{"formula": "MgSO4·H2O", "sg": "No. 15", "xc": "r²SCAN", "static relative permittivity": 5.8, "measured": "static permittivity 8.2 (kieserite, natural mineral)"}
{"formula": "amorphous HfAl2O5", "case": "Si on Al's site, mean over sites", "xc": "HSE06", "remark": "this method failed its lab check; a learned potential made the glass; only 3 of 6 sites gave a value", "effective U for charge state 0 [eV]": -1.05}
{"formula": "EuGe2I6", "sg": "No. 12", "xc": "r2SCAN+rVV10", "V/N [A^3/atom]": 38.5}
{"formula": "Tl2PbZn2S4", "sg": "No. 12", "xc": "SevenNet-l3i5 (machine-learned potential)", "V/N [A^3/atom]": 26.0}
{"formula": "Pt5LiAg2", "sg": "No. 139", "case": "under biaxial strain of -1.5% in the (001) plane", "xc": "PET-MAD-S 1.6 (machine-learned potential)", "strain energy per atom [meV/atom]": 4.253, "mean in-plane stress σ∥ (positive = tensile) [GPa]": -3.085}
{"formula": "PdNi2InSb", "sg": "No. 156", "xc": "HSE12", "B0 [GPa]": 136}
{"formula": "Ba6PtAgIn", "sg": "No. 149", "xc": "r²SCAN", "main component Vzz of the EFG tensor at Ba [×10²¹ V/m²]": -8.19, "(Vxx − Vyy)/Vzz at the Ba site": 0.99, "size of the Ba NMR quadrupolar coupling CQ [MHz]": 46.8, "highest pure quadrupole resonance frequency of barium [MHz]": 27.0, "main component Vzz of the EFG tensor at Ag [×10²¹ V/m²]": -1.14, "(Vxx − Vyy)/Vzz at the Ag site": 0.00}
{"formula": "BaAuZn3", "sg": "No. 107", "xc": "r²SCAN", "E_form [eV/atom]": -0.37}
{"formula": "HfV2B2", "sg": "No. 139", "xc": "r²SCAN", "B0 [GPa]": 227}
{"formula": "CdHfO3", "sg": "No. 148", "xc": "SevenNet-l3i5 (machine-learned potential)", "V/N [A^3/atom]": 13.6}
{"formula": "Sr2BiFeO6", "sg": "No. 14", "xc": "r2SCAN+U", "convex hull distance ΔE_hull [meV/atom]": 0.0, "theoretical density [g cm⁻³]": 6.72, "E_form (SOC) [eV/atom]": -2.140}
{"formula": "Sr2LaF7", "sg": "No. 156", "xc": "r²SCAN", "remark": "without LO-TO splitting", "highest optical phonon frequency at Γ [cm^-1]": 422}
{"formula": "Rb2Ca2US6", "sg": "C2/m", "xc": "r2SCAN+rVV10", "main component Vzz of the EFG tensor at Rb [×10²¹ V/m²]": -5.36, "(Vxx − Vyy)/Vzz at the Rb site": 0.31, "size of the Rb NMR quadrupolar coupling CQ [MHz]": 17.3, "highest pure quadrupole resonance frequency of rubidium [MHz]": 8.78, "main component Vzz of the EFG tensor at Ca [×10²¹ V/m²]": 1.05, "(Vxx − Vyy)/Vzz at the Ca site": 0.10}
{"formula": "RuIn3", "sg": "No. 136", "case": "Sn on the In site, 8j site at (0.34, 0.34, 0.26)", "xc": "HSE06", "(+1/0) CTL above the VBM [eV]": 0.56, "(+1/0) CTL below the CBM [eV]": 0.00}
{"formula": "Fm-3m Mg2Ge(111) on P21/c NdS2(011)", "xc": "r2SCAN+rVV10", "work of separation [J m⁻²]": 1.02, "shortest distance across the interface [Å]": 2.49, "interfacial dipole [eV]": 0.04}
{"formula": "SrLu2S4", "sg": "Pnma", "xc": "HSE06+D3", "V/N [A^3/atom]": 22.6}
{"formula": "rock-salt MgO", "case": "Ti interstitial", "xc": "r2SCAN with HSE06 band edges", "remark": "further charges may be stable", "(+2/+1) CTL above the VBM [eV]": 5.14, "(+2/+1) CTL below the CBM [eV]": 1.40}
{"formula": "TaO2", "sg": "P21/c", "xc": "HSE06", "avg. NN distance at the Ta site (6 neighbors) [Å]": 2.055}
{"formula": "VHgBr4", "sg": "No. 12", "xc": "rVV10", "remark": "not the ground state; without LO-TO splitting", "highest optical phonon frequency at Γ [cm^-1]": 230}
{"formula": "CaAu", "sg": "Cmcm", "xc": "PBEsol", "lowest zone-centre optic mode frequency (negative when imaginary) [cm^-1]": 60.81}
{"formula": "4H-SiC", "sg": "P63mc", "case": "interstitial Ni", "xc": "DD-RSH-CAM", "remark": "further charges may be stable", "zero-phonon line for hole capture in charge state 0 [eV]": 1.71, "Franck-Condon shift dFC for capture of a hole by a center of charge 0 [eV]": 0.44, "mean phonon energy ħω for hole capture at q = 0 [meV]": 89, "lower bound on the electron–phonon coupling strength (Huang–Rhys S) for hole capture at defect charge 0": 4.9, "classical barrier ΔEb for non-radiative hole capture in the 0 charge state [eV]": 0.92, "emission peak energy for radiative hole capture in charge state 0 [eV]": 1.27}
{"formula": "SrBi2ZrO6", "sg": "No. 146", "xc": "HSE06", "theoretical electronic band gap [eV]": 4.22}
{"formula": "La5Al2Ge", "sg": "I4/mcm", "xc": "r²SCAN", "slope of ln(magnetic moment) vs. ln(volume)": 9.54, "bulk modulus [GPa]": 46.0}
{"formula": "CuAl3", "sg": "No. 62", "xc": "r²SCAN", "plasma frequency ωp [eV]": 6.01, "rms electron group velocity at EF [×10⁵ m/s]": 8.61, "interconnect figure of merit ρλ [×10⁻¹⁶ Ω m²]": 12.6, "lowest plasma frequency ωp [eV]": 5.03, "ħω_p (max) [eV]": 6.54, "product of resistivity and electron mean free path along the most favourable axis [×10⁻¹⁶ Ω m²]": 11.1}